{"formula": "CoBa₂F₆", "sg": "Cmce, No. 64", "xc": "r2SCAN+U", "DOS effective mass md* of the conduction band [m0]": 25, "effective density of states for electrons at room temperature [per cm³]": 3.1e+21, "CB1–CB2 separation within the CBM spin channel [eV]": 0.00, "separation between the spin-up and spin-down conduction band minima [eV]": 1.05, "m*_DOS,h [m0]": 22, "effective density of states in the valence band at room temperature [per cm³]": 2.7e+21}
{"formula": "NiLi₂Br₄", "sg": "Cmmm, No. 65", "xc": "r2SCAN+U", "DOS effective mass md* of the conduction band [m0]": 6.6, "effective density of states for electrons at room temperature [per cm³]": 4.3e+20, "CB1–CB2 separation within the CBM spin channel [eV]": 0.06, "effective mass (holes) [m0]": 1.4, "m*_DOS,h [m0]": 3.7, "effective density of states in the valence band at room temperature [per cm³]": 1.8e+20}
{"formula": "SrLa4Si3O13", "sg": "P63", "xc": "r2SCAN", "DOS effective mass md* of the conduction band [m0]": 6.3, "effective density of states for electrons at room temperature [per cm³]": 4e+20, "CB1–CB2 separation [eV]": 0.00, "effective mass (holes) [m0]": 2.6, "m*_DOS,h [m0]": 4.0, "effective density of states in the valence band at room temperature [per cm³]": 2e+20}
{"formula": "Y₄Na₅Si₄O₁₆F", "sg": "I4̄, No. 82", "xc": "r2SCAN", "DOS effective mass md* of the conduction band [m0]": 0.53, "effective density of states for electrons at room temperature [per cm³]": 9.8e+18, "CB1–CB2 separation [eV]": 0.83, "effective mass (holes) [m0]": 9.7, "m*_DOS,h [m0]": 11, "effective density of states in the valence band at room temperature [per cm³]": 9.7e+20}
{"formula": "AlCm3S6", "sg": "Cmc21", "xc": "r2SCAN", "DOS effective mass md* of the conduction band [m0]": 3.4, "effective density of states for electrons at room temperature [per cm³]": 1.6e+20, "CB1–CB2 separation within the CBM spin channel [eV]": 0.00, "effective mass (holes) [m0]": 1.7, "m*_DOS,h [m0]": 2.6, "effective density of states in the valence band at room temperature [per cm³]": 1.1e+20}
{"formula": "samarium vanadate", "sg": "I4₁/a, No. 88", "xc": "r2SCAN", "DOS effective mass md* of the conduction band [m0]": 6.3, "effective density of states for electrons at room temperature [per cm³]": 4e+20, "CB1–CB2 separation [eV]": 0.00, "effective mass (holes) [m0]": 3.1, "m*_DOS,h [m0]": 6.3, "effective density of states in the valence band at room temperature [per cm³]": 4e+20}
{"formula": "KNd(SO4)2", "sg": "P21/c", "xc": "r2SCAN", "DOS effective mass md* of the conduction band [m0]": 13, "effective density of states for electrons at room temperature [per cm³]": 1.1e+21, "CB1–CB2 separation [eV]": 0.00, "effective mass (holes) [m0]": 16, "m*_DOS,h [m0]": 11, "effective density of states in the valence band at room temperature [per cm³]": 9.5e+20}
{"formula": "PdAgLiF₅", "sg": "C2/c, No. 15", "xc": "r2SCAN", "DOS effective mass md* of the conduction band [m0]": 12, "effective density of states for electrons at room temperature [per cm³]": 1e+21, "CB1–CB2 separation within the CBM spin channel [eV]": 0.28, "effective mass (holes) [m0]": 2.7, "m*_DOS,h [m0]": 9.3, "effective density of states in the valence band at room temperature [per cm³]": 7.1e+20}
{"formula": "C₆H₅O₂N", "sg": "P1̄, No. 2", "xc": "r2SCAN+rVV10", "DOS effective mass md* of the conduction band [m0]": 7.2, "effective density of states for electrons at room temperature [per cm³]": 4.9e+20, "CB1–CB2 separation [eV]": 0.06, "effective mass (holes) [m0]": 4.2, "m*_DOS,h [m0]": 7.7, "effective density of states in the valence band at room temperature [per cm³]": 5.4e+20}
{"formula": "sodium scandium diphosphate", "sg": "P2₁/c, No. 14", "xc": "r2SCAN", "DOS effective mass md* of the conduction band [m0]": 14, "effective density of states for electrons at room temperature [per cm³]": 1.3e+21, "CB1–CB2 separation [eV]": 0.00, "effective mass (holes) [m0]": 3.8, "m*_DOS,h [m0]": 3.7, "effective density of states in the valence band at room temperature [per cm³]": 1.8e+20}
{"formula": "V₂MnSe₄", "sg": "C2/m, No. 12", "xc": "r2SCAN", "DOS effective mass md* of the conduction band [m0]": 4.0, "effective density of states for electrons at room temperature [per cm³]": 2e+20, "CB1–CB2 separation within the CBM spin channel [eV]": 0.03, "effective mass (holes) [m0]": 2.4, "m*_DOS,h [m0]": 3.4, "effective density of states in the valence band at room temperature [per cm³]": 1.6e+20}
{"formula": "MnFe₂P₃O₁₂", "sg": "C2/c, No. 15", "xc": "r2SCAN+U", "DOS effective mass md* of the conduction band [m0]": 7.8, "effective density of states for electrons at room temperature [per cm³]": 5.4e+20, "CB1–CB2 separation within the CBM spin channel [eV]": 0.01, "separation between the spin-up and spin-down conduction band minima [eV]": 1.71, "effective mass (holes) [m0]": 4.6, "m*_DOS,h [m0]": 2.6}
{"formula": "YLiFr₂Br₆", "sg": "Fm3̄m, No. 225", "xc": "r2SCAN+rVV10", "DOS effective mass md* of the conduction band [m0]": 4.1, "effective density of states for electrons at room temperature [per cm³]": 2.1e+20, "CB1–CB2 separation [eV]": 0.00, "effective mass (holes) [m0]": 1.7, "m*_DOS,h [m0]": 6.8, "effective density of states in the valence band at room temperature [per cm³]": 4.4e+20}
{"formula": "AlSc₃Na₄O₈", "sg": "R3̄m, No. 166", "xc": "r2SCAN", "DOS effective mass md* of the conduction band [m0]": 0.93, "effective density of states for electrons at room temperature [per cm³]": 2.2e+19, "CB1–CB2 separation [eV]": 0.32, "effective mass (holes) [m0]": 1.9, "m*_DOS,h [m0]": 4.3, "effective density of states in the valence band at room temperature [per cm³]": 2.3e+20}
{"formula": "Al₂Ga₂GeO₈", "sg": "C2/m, No. 12", "xc": "r2SCAN", "DOS effective mass md* of the conduction band [m0]": 0.34, "effective density of states for electrons at room temperature [per cm³]": 5.1e+18, "CB1–CB2 separation [eV]": 2.77, "effective mass (holes) [m0]": 5.7, "m*_DOS,h [m0]": 7.6, "effective density of states in the valence band at room temperature [per cm³]": 5.3e+20}
{"formula": "MgCO3·3H2O", "sg": "P21/c", "xc": "r2SCAN+rVV10", "DOS effective mass md* of the conduction band [m0]": 0.59, "effective density of states for electrons at room temperature [per cm³]": 1.1e+19, "CB1–CB2 separation [eV]": 0.76, "effective mass (holes) [m0]": 19, "m*_DOS,h [m0]": 16, "effective density of states in the valence band at room temperature [per cm³]": 1.6e+21}